First-principles data

DFT-r2SCAN predicts that Na₂LiPt₂O₆ (C2/m, No. 12) has a saturation magnetisation μ_0M_s of 0.087 T and a Fermi-level spin polarization of -84 %.

DFT-r2SCAN predicts that La₂AuZnSi₂ (P-6m2, No. 187) has a saturation magnetisation μ_0M_s of 0.025 T and a Fermi-level spin polarization of -17 %.

r²SCAN+U gives K₃PuSi₂O₇ (Cmcm, No. 63) a saturation magnetisation μ_0M_s of 0.28 T.

r²SCAN+U predicts that Ba₂CrNpO₆ (Fm-3m, No. 225) has a saturation magnetisation μ_0M_s of 0.081 T.